DFT results

When YVO4 (I41/amd, tetragonal) is calculated with DFT-r2SCAN, the magnetic moment is 0.0 μB per atom.